First-principles data

r2SCAN+rVV10 run on Ba4SbAs2 (I-42d) finished: ΔE_f = -1.29 eV per atom
GFN1-xTB (tight binding) run on Si7C (Pm), +3% (100) biaxial strain finished: average volume per atom = 19.8 Å3/atom
r2SCAN+rVV10 run on TlS2Cl4 (P1) finished: mean atoms-in-molecules (AIM) basin volume for Tl = 26.5 Å^3, mean atoms-in-molecules (AIM) basin volume for S = 24.5 Å^3, mean atoms-in-molecules (AIM) basin volume for Cl = 31.3 Å^3
r2SCAN shifted to the HSE06 gap run on YSb3O9 (Cmcm) finished: real part of the refractive index for E ∥ a at 589 nm = 1.90, refractive index at 589 nm for light polarized along b = 1.96, c-axis refractive index at 589 nm = 1.98
r2SCAN+rVV10 run on amorphous Sn69Ga31 oxide (remark: a learned potential made the glass) finished: density ρ = 6.247 g/cm^3, elastic modulus (E) = 131.549 GPa, average coordination number of the cations = 5.558, average bond distance = 2.024 Å, formation energy per atom (E_form) = -1.806 eV per atom
r2SCAN+rVV10 with dielectric-dependent hybrid r2SCAN band edges run on tetragonal AlInAs2(112) [zincblende (110)] on top of chalcopyrite CuAlTe2(110), fit 2 (remark: not checked against measurements) finished: E_v(film) - E_v(substrate) = -0.27 eV, E_c(film) - E_c(substrate) = -0.92 eV
r²SCAN run on ScZrW4 (F-43m) finished: plasma frequency = 3.98 eV, Fermi-surface rms average of v_F = 4.32 ×10⁵ m/s, ρλ = 15.9 ×10⁻¹⁶ Ω m²
r2SCAN+rVV10 shifted to the HSE06 gap run on Tl2HfSb2O6 (C2/m) finished: long-wavelength refractive index = 2.41, clamped-ion dielectric permittivity ε(∞) = 5.78, refractive index n (λ = 589 nm) = 2.60, Δn (long-wavelength limit) = 0.274, birefringence Δn at 589 nm = 0.453, direct absorption onset at α = 1 μm⁻¹ = 1.92 eV
r2SCAN+SOC run on Co4Ni4Pt5 (I4/m) finished: spin part of the magnetisation = 0.93 T
r2SCAN+rVV10 run on ordered BaTe0.75Se0.25 (Pmmm) finished: electron band mass = 0.40 m_e
r²SCAN run on W2C (Pbcn) (remark: the crystal is unstable) finished: energy released upon reaction with solid Ni = 0.20 eV per Ni atom
r2SCAN's bands fitted to HSE06's (with spin-orbit coupling) run on MgSb2 (I4_122), temperature: 600, bands: hse06, carriers: holes, doping: 19 finished: E_g used (HSE06+SOC) = 1.27 eV
r²SCAN run on PrY3S6 (P21/m) finished: average vibrational frequency of the praseodymium atoms = 110 1/cm, average vibrational frequency of the yttrium atoms = 146 1/cm, average vibrational frequency of the sulfur atoms = 230 1/cm
r²SCAN run on HgTeS3 (P21) finished: density ρ = 5.15 g/cm^3, formation energy with respect to competing phases = 79 meV per atom, cohesive energy of the solid = 2.34 eV per atom
r2SCAN+rVV10 run on film of cubic NaCl(110) on fluorite ThO2(110) finished: W_sep = 1.04 J/m^2, minimum atom–atom distance between film and substrate = 2.36 Å, interface dipole barrier = 2.02 eV
r²SCAN run on NaAlP2S6 (Fdd2) finished: average vibrational frequency of the sodium atoms = 142 1/cm, average vibrational frequency of the aluminum atoms = 270 1/cm, average vibrational frequency of the phosphorus atoms = 416 1/cm, average vibrational frequency of the sulfur atoms = 249 1/cm
MS2 run on B2 NiTi, under 16 GPa pressure finished: calculated band gap = 0.00 eV [observed: NiTi (austenite, Pm-3m) at ambient pressure: band gap 0 eV (metallic, no gap)]
MACE-MPA-0 (machine-learned potential) run on CoNi5Ge3 (Amm2) finished: incompressibility = 177 GPa
GGA-PBEsol run on ordered TiVGe0.5Si0.5 (P4mm) finished: directionally averaged bare plasma frequency = 3.666 eV, unscreened plasma energy in the basal plane = 4.023 eV, unscreened plasma frequency along c = 2.820 eV, bulk resistivity × MFP, directional mean = 14.35 10⁻¹⁶ Ω m², ab-plane ρ × λ = 12.50 10⁻¹⁶ Ω m², ρ_0λ along c = 20.39 10⁻¹⁶ Ω m²
SG4 run on TiNb2Mo (Fm-3m), (110) surface plane, 11.3 Å thick (remark: doubtful: it includes the strain energy of another functional's geometry) finished: surface energy σ = 2.43 J/m^2
r2SCAN+rVV10 with HSE06 band edges run on hexagonal LaGa2(10-12) deposited on tetragonal Cu2ZnSiTe4(001) (remark: this method failed a lab check: a barrier's change between two metals on one substrate) finished: Schottky barrier Φ_n = 0.41 eV, Schottky barrier Φ_p = 0.47 eV
HSE run on Tl2CuVCl6 (P-3m1) finished: calculated direct gap E_g^dir = 1.76 eV, calculated band gap including spin-orbit coupling = 1.67 eV
r²SCAN run on Y3Pt4Ga7 (C2/m) finished: average volume per atom = 18.2 Å3/atom
r²SCAN run on TaV3Mo8 (Cmmm) finished: hyperbolic bandwidth = 0.00 eV, interband ε_2 averaged over 800–2500 nm = 46
HSE run on ZnAl2O4 (Cmcm) finished: strong optical absorption onset E_onset at 10 μm⁻¹ = 6.969 eV, 589 nm reflectivity = 7.936 %, refractive index n (λ = 589 nm) = 1.784, extinction coefficient k at 589 nm = 0.000, refractive index n (λ = 193 nm) = 2.045, extinction coefficient k at 193 nm = 0.076 [observed: ZnAl2O4 (gahnite, Fd-3m): refractive index 1.8 (at 589 nm, approximate value)]
r²SCAN run on RbRuF6 (R-3m) finished: density ρ = 3.85 g/cm^3, formation energy with respect to competing phases = -168 meV per atom, cohesive energy of the solid = 3.93 eV per atom
AFQMC on the volume (with the RPA's size correction) run on CsLiZn3O4 (Cm) finished: AFQMC bulk modulus = 90.4 GPa, AFQMC atomic volume = 13.22 Å3/atom, volume correction ΔV/V from AFQMC = 0.5 %
r²SCAN run on Ni2IrGa3 (P-3m1) finished: average volume per atom = 12.7 Å3/atom
HSE06+BSE run on tetragonal SiS2 (I-42d), sheared by +3.6% between the [110] and [001] axes finished: E_b (lowest direct exciton) = 0.334 eV, lowest dipole-allowed exciton energy = 4.066 eV, BSE refractive index at 589 nm = 2.488
r²SCAN run on LaMn2P2 (I4/mmm) finished: largest atom-resolved magnetic moment = 3.48 μB, μ_0M = 0.00 T, absolute spin polarisation at the Fermi level = 0.00 %, energy of the lowest non-ferromagnetic order relative to the ferromagnetic state = -202 meV per magnetic atom
HSE run on PbZn3Te4 (P-43m) finished: lowest zone-centre optic mode frequency (negative when imaginary) = 36.01 1/cm
r²SCAN run on IrSi64 (P-43m) finished: N(E_F) including spin-orbit coupling = 0.13 per eV per atom, cohesive energy per atom with spin-orbit coupling (SOC) = 4.64 eV per atom